{"formula": "DyPbCsI6", "sg": "P312", "xc": "HSE06", "remark": "4f levels left out", "theoretical direct gap Eg^dir [eV]": 4.00}
{"formula": "AlYTeO6", "sg": "P-31c", "xc": "HSE06", "theoretical direct gap Eg^dir [eV]": 5.76}
{"formula": "CrSr2O3", "sg": "Immm", "xc": "r2SCAN0", "theoretical direct gap Eg^dir [eV]": 3.99, "ρ_calc [g cm⁻³]": 5.19}
{"formula": "PdTeCl2", "sg": "P-1", "xc": "HSE06", "theoretical direct gap Eg^dir [eV]": 1.84, "bandgap calculated with spin–orbit coupling (SOC) [eV]": 1.72, "theoretical smallest direct gap including spin–orbit coupling (SOC) [eV]": 1.81}
{"formula": "C20H12N4S2Se2", "sg": "P2_1/c", "xc": "r2SCAN+rVV10", "theoretical direct gap Eg^dir [eV]": 1.10}
{"formula": "PdRb2F6", "sg": "P6_3mc", "xc": "HSE06", "theoretical direct gap Eg^dir [eV]": 4.67, "bandgap calculated with spin–orbit coupling (SOC) [eV]": 4.59}
{"formula": "TiFeLu2O6", "sg": "P-1", "xc": "HSE06", "theoretical direct gap Eg^dir [eV]": 2.58}
{"formula": "UCdNa2Br8", "sg": "P2/m", "xc": "r2SCAN+U", "theoretical direct gap Eg^dir [eV]": 1.74, "bandgap calculated with spin–orbit coupling (SOC) [eV]": 1.62}